Simulation summary

At the DFT (r2SCAN) level, NpTa4O12 in I4/mmm shows a net magnetization of 0.15 T. At the DFT (PBEsol) level, Sr2ZnO2I2 in C2/m (remark: doubtful) shows a harmonic average of the effective mass of holes over crystal directions of 0.758 m₀.